Calculated properties

Compound  Symmetry  System  observed  Theory  Remark  Result
BiCdSr<sub>2</sub>Sb  Cmc2<sub>1</sub>  -  -  PBEsol  -  lowest zone-center optical phonon frequency (negative if imaginary) 40.40 cm⁻¹
MgCo<sub>5</sub>P<sub>8</sub>O<sub>28</sub>  P-1  -  -  r2SCAN+U shifted to the HSE06 gap  -  principal refractive index at 589 nm (axis inclined 38° to c) 1.44; refractive index at 589 nm in a direction 23° from the b axis 1.92; refractive index at 589 nm for light polarized at 24° to a 2.01
RuCoY<sub>4</sub>  C2/c  -  -  r2SCAN  -  D(E<sub>F</sub>) 0.72 per eV per atom
Cu<sub>2</sub>SiS<sub>3</sub>  Imm2  biaxially strained by -0.75% in the (010) plane  -  PBEsol+D3  -  cell volume per atom 16.8 Å^3/atom
Zn<sub>2</sub>HgTe<sub>3</sub>  Cc  -  -  r2SCAN+rVV10  -  G 20.5 GPa; elastic modulus (E) 54.1 GPa; Poisson's ratio 0.32; density 6.57 g/cm³; bulk modulus (K) 49.1 GPa; A^U 0.83
Al<sub>3</sub>GaAs<sub>4</sub>  P-43m  p-type transport  -  HSE06+SOC  -  peak τ-scaled power factor σS²/τ at room temperature under the constraint abs(S) ≥ 100 μV K⁻¹ 8.2 ×10¹⁰ W/(m K² s); peak τ-scaled power factor σS²/τ at 600 K under the constraint abs(S) ≥ 100 μV K⁻¹ 33 ×10¹⁰ W/(m K² s)
LiBa<sub>2</sub>  I4/mcm  -  -  PET-MAD-S 1.6 (machine-learned potential)  -  bulk elastic modulus 9 GPa
Zn<sub>2</sub>Ca  Imma  -  formation enthalpy = -22.5 kcal/mol (298 K)  r2SCAN+D4  -  formation energy from the elements -0.29 eV per atom
WTeSe  C2/m  -  -  HSE06  -  calculated electronic band gap 0.00 eV
FeAsSe  P21/c  -  -  r2SCAN  -  lowest zone-center optical phonon frequency (negative if imaginary) 123.5 cm⁻¹
PrGdCu2O2S2  P4mm  -  -  r2SCAN  -  shortest Gd–O bond length 2.26 Å; shortest Pr–O bond length 2.34 Å; shortest Cu–S bond length 2.38 Å
Cu<sub>4</sub>PtPd  F-43m  -  -  r2SCAN  -  ħω_p 6.26 eV; r.m.s. Fermi speed 7.84 ×10⁵ m/s; ρ<sub>0</sub> × λ 10.1 ×10⁻¹⁶ Ω m²
Sn<sub>3</sub>GaPt<sub>4</sub>Y<sub>2</sub>  P-4m2  -  -  r2SCAN  -  Y 4d electron count per atom (filled states) 2.0; occupied Y 4d band centre relative to E<sub>F</sub> -2.41 eV; Pt 5d electron count per atom (filled states) 9.1; occupied Pt 5d band centre relative to E<sub>F</sub> -3.71 eV; Ga 4s electron count per atom (filled states) 1.2; occupied Ga 4s band centre relative to E<sub>F</sub> -6.92 eV
InY<sub>3</sub>Te<sub>2</sub>  C2/m  -  -  r2SCAN+rVV10  -  G 30 GPa; elastic modulus (E) 77 GPa
SnGe2Se2S  Cmc21  -  -  r2SCAN+rVV10  -  shortest Ge–S bond length 2.40 Å; shortest Ge–Se bond length 2.52 Å; shortest Sn–S bond length 2.63 Å
Sb<sub>2</sub>AsS<sub>2</sub>  C2/m  electron carriers  -  r2SCAN+SOC  The undoped crystal's own electrons and holes change the coefficient by 10 μV/K or more up to 10¹⁸ per cm³ at 600 K and up to 10¹⁹ at 900 K, and the second set's often at heavier doping and lower temperature too. Those values hang on the gap, and on giving electrons and holes the same relaxation time. r2SCAN usually makes a gap too narrow. HSE06 gives these bands a gap of 0.59 eV  thermopower at room temperature for a doping level of 1e+18 cm⁻³ -380 μV/K; thermopower at room temperature for a doping level of 1e+19 cm⁻³ -192 μV/K; thermopower at room temperature for a doping level of 1e+20 cm⁻³ -61 μV/K; thermopower at room temperature for a doping level of 1e+21 cm⁻³ -40 μV/K
ThNiSi  I41md  (110) surface, 7.1 Å film  -  PBEsol  -  near-Fermi-level density of states (DOS, window half-width ≈ 0.2 eV) 0.944 states/eV per atom
In<sub>7</sub>Ni<sub>4</sub>Y<sub>3</sub>  C2/m  -  -  r2SCAN  -  volume-specific absorption cross-section σ<sub>abs</sub>/V of a small sphere in H₂O (400–700 nm) 19 μm²/μm³; volume-specific absorption cross-section σ<sub>abs</sub>/V of a small sphere in H₂O (700–1350 nm) 4.8 μm²/μm³
Ga<sub>2</sub>InAlAs<sub>3</sub>Sb  Amm2  biaxially strained by +4.5% in the (001) plane  -  r2SCAN  -  lowest zone-center optical phonon frequency (negative if imaginary) 41.57 cm⁻¹
AlFe<sub>4</sub>Ti  F-43m  -  -  r2SCAN  -  saturation magnetization 1.08 T; spin polarization at E<sub>F</sub> 47 %
Ca3Pd9GeB2  P-3m1  -  -  r2SCAN  -  shortest Pd–B bond length 2.06 Å; shortest Pd–Ge bond length 2.51 Å; shortest Ca–Pd bond length 2.90 Å
rubidium fluoride (100) [Fm-3m] on top of zinc diarsenide (100) [P2<sub>1</sub>/c]  -  -  -  r2SCAN+rVV10  -  work of separation 0.434 J/m^2; minimum distance across the interface d<sub>min</sub> 2.06 Å; interface dipole potential step ΔV -2.42 eV
LiCuGeF6  P-31c  -  -  r2SCAN  -  calculated direct band gap 0.58 eV
(211)-oriented NbInO<sub>3</sub> surface  Fd-3m  -  -  r2SCAN  -  E<sub>surf</sub> 0.72 J/m^2
Ta<sub>2</sub>Ce<sub>2</sub>O<sub>7</sub>Cl<sub>2</sub>  C2/m  -  -  r2SCAN+U  -  calculated volume deformation potential of the minimum direct band gap 2.30 eV; fractional change in magnetic moment per fractional change in volume 0.11; bulk modulus (K) 128 GPa
Ti<sub>2</sub>Si<sub>3</sub>Nb<sub>2</sub>C<sub>7</sub>  Cm  point defect W<sub>Nb</sub> (site 2 of 2), 1 in every 6 substituted  -  PBEsol  -  energy of substitution 0.77 eV
In<sub>4</sub>Hf<sub>2</sub>Y  I4/mmm  -  -  r2SCAN  -  mean atoms-in-molecules (AIM) charge on Y 1.57 e; mean atoms-in-molecules (AIM) charge on Hf 0.91 e; mean atoms-in-molecules (AIM) charge on In -0.85 e
Pca21 ZrO2(110) on R-3 Zn2SiO4(11-20)  -  -  -  r2SCAN+rVV10 with HSE06 band edges  -  valence band step from Zn<sub>2</sub>SiO<sub>4</sub> to ZrO<sub>2</sub> -0.118 eV; conduction band step from Zn<sub>2</sub>SiO<sub>4</sub> to ZrO<sub>2</sub> 0.532 eV
NbIr(110) [P4/mmm] on top of lithium phosphide (10-10) [P6<sub>3</sub>/mmc]  -  -  -  r2SCAN+rVV10  this method failed a lab check: work of separation  work of separation 1.80 J/m^2
AlInMgF<sub>6</sub>  P312  at a temperature of 300 K  -  r2SCAN  -  κ<sub>L</sub> 1.4 W/m·K; lattice thermal conductivity without isotope scattering 1.4 W/m·K; lattice thermal conductivity of a polycrystal with 100 nm grains 1.4 W/m·K; lattice contribution to the thermal diffusivity 0.62 mm²/s; C<sub>V</sub>/V 2.23 MJ/(m³ K); mode-heat-capacity-weighted average anharmonic linewidth as a percentage of frequency 5.5
Y2O2(CO3)  Cmcm  -  -  r2SCAN  -  44 component of the elastic stiffness tensor in Voigt notation 97.7 GPa; 55 component of the elastic stiffness tensor in Voigt notation 58.0 GPa; 66 component of the elastic stiffness tensor in Voigt notation 36.7 GPa
Sn<sub>5</sub>O<sub>10</sub>P<sub>2</sub>  P-1  -  -  r2SCAN  -  phonon cutoff frequency 1107 cm⁻¹; frequency of the uppermost LO branch as q → 0 1107 cm⁻¹; average phonon wavenumber 383 cm⁻¹; Debye temperature from the mean phonon frequency 735 K; widest gap in the phonon density of states 303 cm⁻¹; ZPVE 71.3 meV atom⁻¹